First-principles data

Formula  Functional  Remark  Refractive index at a wavelength of 1550 nm
a-Ge–Sb–Te (22 at.% Ge, 43 at.% Sb and 35 at.% Te)  r2SCAN with HSE06's shift  a learned potential made the glass  5.448
amorphous Ge38As32S30  r2SCAN with HSE06's shift  a learned potential made the glass  3.924